1. CsClO$_4$ (space group No. 160): DFT-HSE06 magnetic moment 0.00 μB per formula unit
2. NaMgVO$_4$ (space group No. 62): DFT-r2SCAN net magnetic moment 0.00 μB/formula unit
3. Tl$_2$TeO$_3$ (space group No. 2): DFT-r2SCAN total spin moment 0.00 μB/formula unit
4. VMo2S6 (space group Cmcm): r2SCAN+rVV10 net magnetic moment 0.00 μB per formula unit
5. Mn$_2$Th$_4$As$_3$N$_4$ (space group No. 139): DFT-r2SCAN total spin moment per formula unit 0.00 μB
6. CrMnAs$_2$ (space group No. 164): DFT-PBE net moment 5.26 μB/formula unit
7. NaCl-type ThS: r2SCAN+rVV10 net magnetic moment 0.00 μB per formula unit
8. L10 NiZn (space group P4/mmm): DFT-PBE total magnetic moment 0.00 μB per formula unit
9. La$_2$NiGeP (space group No. 194): DFT-r2SCAN (remark: the magnetic order is undecided) total spin moment 0.36 μB per formula unit
10. BaY$_2$NiO$_5$ (space group No. 71): r2SCANh net magnetic moment 0.00 μB/formula unit
11. SrZn2OTe2 (space group R3m): DFT-r2SCAN magnetic moment 0.00 μB/formula unit
12. Mg$_2$HfTiO$_6$ (space group No. 73): r2SCAN+U total magnetic moment per formula unit 0.00 μB
13. TiMoCo$_2$Ge$_2$ (space group No. 122): r2SCAN+rVV10 magnetic moment 0.00 μB per formula unit
14. NdBi2O4Cl (space group P4/mmm): DFT-HSE06 (remark: 4f moments left out) net magnetic moment 0.00 μB/formula unit
15. B2 HfCo (space group Pm-3m): r2SCAN0 net moment 1.0 μB/formula unit
16. TiCr$_2$Si$_6$ (space group No. 21): DFT-r2SCAN total magnetic moment 1.9 μB/formula unit